Crystal & Space group & Functional & Net moment [μB/formula unit] \\
\hline
CdTe3Zn2 & Imm2, No. 44 & HSEsol & 0.00 \\